P212121 KAs(001) on I-42d CuInS2(110)
functional: r²SCAN+rVV10
work of separation per unit area: 0.717 J/m2
d_min (film–substrate): 2.70 Å
interface dipole barrier: -3.03 eV

Na(110) in contact with Zr-ended SrZrO3(010)
functional: r²SCAN+rVV10
remark: this method failed a lab check: a work of adhesion's change between two substrates
interface separation energy: 0.66 J/m2
W_adh (upper limit 2 × metal surface energy): 0.53 J/m2
contact angle: 0 degrees

trigonal V6C5(0001) deposited on cubic ZnTe(111)B
functional: r²SCAN+rVV10
remark: this method failed a lab check: work of separation
work of separation per unit area: 1.60 J/m2

P42/mnm IrO2(110) on Fm-3m MgO(100)
functional: r²SCAN+rVV10
remark: this method failed a lab check: work of separation
work of separation per unit area: 1.02 J/m2

R-3m LaCuO2(01-12) on Pnma GeSe(100)
functional: r²SCAN+rVV10
work of separation per unit area: 0.607 J/m2
d_min (film–substrate): 2.00 Å
interface dipole barrier: -1.00 eV

rhombohedral B6P(0001) deposited on hexagonal MoTe2(0001)
functional: r²SCAN+rVV10
work of separation per unit area: 0.75 J/m2
d_min (film–substrate): 2.40 Å
interface dipole barrier: 0.24 eV

Rh(001) in contact with layered boron nitride-structured BN(0001)
functional: r²SCAN+rVV10
remark: this method failed its lab check
interface separation energy: 0.59 J/m2
W_adh (upper limit 2 × metal surface energy): 0.59 J/m2
contact angle: 144 degrees

hexagonal Ti(10-11) deposited on tetragonal Bi2OS2(001)
functional: r²SCAN+rVV10
remark: this method failed a lab check: work of separation
work of separation per unit area: 3.55 J/m2